Calculated properties

| compound | symmetry | theory | result |
|---|---|---|---|
| Heusler Pd2ZrIn | - | optB86b-vdW | unit cell volume 284.2 Å³; number of formula units Z 4 |
| MgCu2GeTe4 | Pmm2, No. 25 | r2SCAN | cell volume V 228.4 Å³; number of formula units Z 1 |
| ordered Sn0.25Si0.75O2 | Immm, No. 71 | PBEsol | cell volume (24 atoms) 214.6 Å³ |
| NpPd3 | Pm-3m, No. 221 | r2SCAN | volume of the unit cell (4 atoms) 70.24 Å³ |